First-principles data

Bi2CuCoO6 (space group P21/m) | HSE06+D3 | unit cell volume (20 atoms): 258.2 Å³
trigonal O₂Sn (space group No. 154) | AM05 | unit cell volume: 159.8 Å³ | number of formula units Z: 3 | volume per atom: 17.75 Å³
orthorhombic AgInTe₂ (space group No. 33) | r²SCAN+rVV10 | unit cell volume (Z = 4): 535.2 Å³
orthorhombic CaCl₂ (space group No. 58) | PET-OMAD-S (machine-learned potential) | unit cell volume: 166.0 Å³ | number of atoms in the cell: 6 | volume per atom: 27.66 Å³